Calculated properties

With PBEsol+DMFT, we obtain for ordered Hf0.5Zr0.5TiCN (space group #12) a largest screened d-shell local moment in the paramagnetic phase of 0.192 μ_B, a largest instantaneous d-shell magnetic moment of 1.474 μ_B and an effective mass enhancement of 1.155. Calculations on L10 FeNi (space group #123) (+3% [100] uniaxial strain) with PBEsol+DMFT yield a largest screened d-shell local moment in the paramagnetic phase of 2.303 μ_B and a largest instantaneous d-shell magnetic moment of 2.620 μ_B. With PBEsol+DMFT, we obtain for a neutral Ge vacancy (V_{Ge}) in Fe5Ge (space group #164) (supercell of 36 atoms) a largest screened d-shell local moment in the paramagnetic phase of 2.341 μ_B and a largest instantaneous d-shell magnetic moment of 2.622 μ_B. Calculations on NiPbC2O6 (space group #166) with PBEsol+DMFT yield a largest screened d-shell local moment in the paramagnetic phase of 1.868 μ_B and a largest instantaneous d-shell magnetic moment of 1.903 μ_B. Calculations on a neutral Ru-on-Ir antisite (Ru_{Ir}) in IrRuMgGe (space group #216) (supercell of 32 atoms) with PBEsol+DMFT yield a largest screened d-shell local moment in the paramagnetic phase of 0.115 μ_B and a largest instantaneous d-shell magnetic moment of 1.380 μ_B. With PBEsol+DMFT, we obtain for Cr3TiTe8 (space group #166) a largest screened d-shell local moment in the paramagnetic phase of 3.123 μ_B and a largest instantaneous d-shell magnetic moment of 3.389 μ_B. With PBEsol+DMFT, we obtain for Al4NbLa (space group #216) (lattice fixed to that of ScNbAl4) a largest screened d-shell local moment in the paramagnetic phase of 0.158 μ_B, a largest instantaneous d-shell magnetic moment of 1.753 μ_B and an effective mass enhancement of 1.097. With PBEsol+DMFT, we obtain for a neutral Ru vacancy (V_{Ru}) in AgRuCa2O6 (space group #146) (supercell of 40 atoms) a largest screened d-shell local moment in the paramagnetic phase of 0.544 μ_B and a largest instantaneous d-shell magnetic moment of 1.750 μ_B. With PBEsol+DMFT, we obtain for NiPd3Co2Fe6 (space group #99) a largest screened d-shell local moment in the paramagnetic phase of 2.723 μ_B and a largest instantaneous d-shell magnetic moment of 2.886 μ_B. Calculations on Co8Ir3Fe3 (space group #65) with PBEsol+DMFT yield a largest screened d-shell local moment in the paramagnetic phase of 1.763 μ_B, a largest instantaneous d-shell magnetic moment of 2.382 μ_B and an effective mass enhancement of 2.282. Calculations on K2NiF4-type RuSr2O4 with PBEsol+DMFT yield a largest screened d-shell local moment in the paramagnetic phase of 0.836 μ_B and a largest instantaneous d-shell magnetic moment of 1.729 μ_B. With PBEsol+DMFT, we obtain for Co3NiCa4 (space group #25) a largest screened d-shell local moment in the paramagnetic phase of 0.742 μ_B, a largest instantaneous d-shell magnetic moment of 1.464 μ_B and an effective mass enhancement of 2.224. Calculations on Ni2Pd9Se (space group #123) (lattice fixed to that of Pd9Ni2Te) with PBEsol+DMFT yield a largest screened d-shell local moment in the paramagnetic phase of 0.767 μ_B and a largest instantaneous d-shell magnetic moment of 1.044 μ_B. With PBEsol+DMFT, we obtain for B11 AuTi (space group #129) (-0.8% [001] uniaxial strain) a largest screened d-shell local moment in the paramagnetic phase of 0.100 μ_B, a largest instantaneous d-shell magnetic moment of 1.660 μ_B and an effective mass enhancement of 1.156. Calculations on GaIrRuV (space group #216) (at a pressure of 3 GPa) with PBEsol+DMFT yield a largest screened d-shell local moment in the paramagnetic phase of 0.826 μ_B, a largest instantaneous d-shell magnetic moment of 1.939 μ_B and an effective mass enhancement of 1.720. Calculations on Sn2Rh (space group #140) with PBEsol+DMFT yield a largest screened d-shell local moment in the paramagnetic phase of 0.046 μ_B and a largest instantaneous d-shell magnetic moment of 1.154 μ_B. Calculations on Co2Cu2Ti (space group #139) with PBEsol+DMFT yield a largest screened d-shell local moment in the paramagnetic phase of 1.044 μ_B, a largest instantaneous d-shell magnetic moment of 1.659 μ_B and an effective mass enhancement of 3.687. With PBEsol+DMFT, we obtain for a (110) slab of NiPd5 (space group #123) (film thickness 7.7 Å) a largest screened d-shell local moment in the paramagnetic phase of 0.861 μ_B and a largest instantaneous d-shell magnetic moment of 1.063 μ_B. With PBEsol+DMFT, we obtain for a (001) slab of TiHfGe (space group #139) (film thickness 14.7 Å) a largest screened d-shell local moment in the paramagnetic phase of 0.287 μ_B, a largest instantaneous d-shell magnetic moment of 1.651 μ_B and an effective mass enhancement of 1.202. With PBEsol+DMFT, we obtain for AgCo2Hf (space group #123) a largest screened d-shell local moment in the paramagnetic phase of 0.400 μ_B, a largest instantaneous d-shell magnetic moment of 1.440 μ_B and an effective mass enhancement of 1.769. With PBEsol+DMFT, we obtain for SnPdCa (space group #129) (lattice fixed to that of CaNiSn) a largest screened d-shell local moment in the paramagnetic phase of 0.010 μ_B, a largest instantaneous d-shell magnetic moment of 0.641 μ_B and an effective mass enhancement of 1.007. Calculations on 1T-VTe2 (under biaxial strain of +3% in the (0001) plane, other dimensions fixed) with PBEsol+DMFT yield a largest screened d-shell local moment in the paramagnetic phase of 1.152 μ_B, a largest instantaneous d-shell magnetic moment of 2.176 μ_B and an effective mass enhancement of 2.141. Calculations on Pd2CoMo (space group #123) with PBEsol+DMFT yield a largest screened d-shell local moment in the paramagnetic phase of 0.584 μ_B, a largest instantaneous d-shell magnetic moment of 1.911 μ_B and an effective mass enhancement of 1.452. With PBEsol+DMFT, we obtain for a (11-20) slab of Ni3PdPt2 (space group #156) (film thickness 4.0 Å) a largest screened d-shell local moment in the paramagnetic phase of 0.770 μ_B and a largest instantaneous d-shell magnetic moment of 1.054 μ_B. With PBEsol+DMFT, we obtain for Mn3CoB2 (space group #42) a largest screened d-shell local moment in the paramagnetic phase of 1.515 μ_B, a largest instantaneous d-shell magnetic moment of 2.430 μ_B and an effective mass enhancement of 2.393. Calculations on AlAgNiCo (space group #25) with PBEsol+DMFT yield a largest screened d-shell local moment in the paramagnetic phase of 0.651 μ_B, a largest instantaneous d-shell magnetic moment of 1.530 μ_B and an effective mass enhancement of 2.104. With PBEsol+DMFT, we obtain for Sn4NbS6Se4 (space group #156) a largest screened d-shell local moment in the paramagnetic phase of 0.303 μ_B, a largest instantaneous d-shell magnetic moment of 1.711 μ_B and an effective mass enhancement of 1.218. With PBEsol+DMFT, we obtain for Ag2Pd2Ni (space group P2/m) a largest screened d-shell local moment in the paramagnetic phase of 0.807 μ_B and a largest instantaneous d-shell magnetic moment of 1.044 μ_B. With PBEsol+DMFT, we obtain for Co3RhMn4 (space group #139) a largest screened d-shell local moment in the paramagnetic phase of 3.414 μ_B and a largest instantaneous d-shell magnetic moment of 3.607 μ_B. Calculations on CsCl-type RuSi (space group Pm-3m) with PBEsol+DMFT yield a largest screened d-shell local moment in the paramagnetic phase of 0.000 μ_B, a largest instantaneous d-shell magnetic moment of 1.400 μ_B and an effective mass enhancement of 1.056. With PBEsol+DMFT, we obtain for Hf substituting for V in Ta2VSi2 (space group P4/mbm) (1 in 6) a largest screened d-shell local moment in the paramagnetic phase of 0.477 μ_B and a largest instantaneous d-shell magnetic moment of 1.904 μ_B. With PBEsol+DMFT, we obtain for Tl4Pd8Pt3Ni (space group #139) a largest screened d-shell local moment in the paramagnetic phase of 0.866 μ_B and a largest instantaneous d-shell magnetic moment of 1.055 μ_B.